Simulation summary

## Mg3Cd4TeS6 (No. 146)
r2SCAN+rVV10 results
crystallographic density D_x: 4.00 g/cm3
decomposition energy ΔE_d (compound minus competing phases): 44 meV per atom
crystal binding energy relative to isolated atoms: 3.36 eV/atom

## D022 TaAl3 (I4/mmm)
r2SCAN meta-GGA results
remark: doubtful
ρ(300 K): 23.0 μΩ cm
expt.: resistivity 141.9 μΩ cm